Computed values

formula; symmetry; system; method; remark; result
triclinic silver zirconium fluoride AgZrF6; P-1, triclinic; -; HSE06; -; calculated least direct gap 2.97 eV
MoSeS on ZrSeS; -; -; r2SCAN+rVV10 with HSE06 band edges; -; electron barrier from the lower sheet into the upper 0.501 eV
orthorhombic cesium plutonium niobium oxide CsPuNbO6; Imma, orthorhombic; -; r2SCAN+U; -; energy of formation -2.7 eV/atom
triclinic C7H7BrN2S; P-1, triclinic; under an applied pressure of 2 GPa; DD-RSH-CAM; -; calculated band gap 5.6 eV
chalcopyrite BeSiAs2; I-42d, tetragonal; -; r2SCAN+rVV10; -; "lattice thermal conductivity along a at 300 K by the Boltzmann equation in r2SCAN 126.89 W/(m K); lattice thermal conductivity along b at 300 K by the Boltzmann equation in r2SCAN 126.89 W/(m K); lattice thermal conductivity along c at 300 K by the Boltzmann equation in r2SCAN 129.43 W/(m K); free path beyond which half of the heat is carried at 300 K by the Boltzmann equation in r2SCAN 395.2 nm; mean lattice thermal conductivity with one isotope of each element at 300 K by the Boltzmann equation in r2SCAN 128.94 W/(m K); share of the heat-carrying phonons' scattering that is by four-phonon collisions at 300 K by the Boltzmann equation in r2SCAN 13.8 %"
tetragonal scandium zirconium nitride ScZr4N4; I4/m, tetragonal; -; r2SCAN; -; "surface energy of the lowest termination of the easiest face at the N-rich limit 1.59 J/m²; work function of the lowest termination of the easiest face at the N-rich limit 2.64 eV"
Sc3ZnO; Cmcm; -; r2SCAN; -; states at the Fermi level 0.44 per eV per atom
tetragonal vanadium palladium nickel germanide VPd2NiGe2; P-4m2, tetragonal; (001) facet, 19.9 Å thick; HSE06; doubtful; work function 4.7 eV
cubic calcium palladium silicide CaPdSi; P213, cubic; -; r2SCAN; -; volume 21 Å³/atom
triclinic C26H20Eu2N4O18; P-1, triclinic; -; r2SCAN+rVV10; -; "elastic constant (C44) 9.5 GPa; elastic constant (C55) 8.7 GPa; elastic constant (C66) 9.7 GPa; elastic constant (C14) -0.9 GPa; elastic constant (C15) -2.2 GPa; elastic constant (C16) 3.2 GPa"
trigonal yttrium scandium indium nitride YScInN3; P3m1, trigonal; (0001) plane strained biaxially by -3%; LDA; -; volume 12 Å³/atom
tetragonal lithium aluminum telluride LiAlTe2; I-42d, tetragonal; -; r2SCAN+rVV10; -; volume 30 Å³/atom